Simulation summary

At the r2SCAN meta-GGA level, TiNiSi-type AlPdY shows a conventional cell volume of 237.7 Å³ and a number of formula units Z of 4. According to AM05, orthorhombic GeSi2 [Imm2] has a conventional cell volume of 252.2 Å³, a number of formula units Z of 4 and a volume per atom of 21.01 Å³.